DFT results

Task: estimate the LDA result for MgZn2Hg3S5Se in Cm.
Answer: electron effective mass 0.06 m_0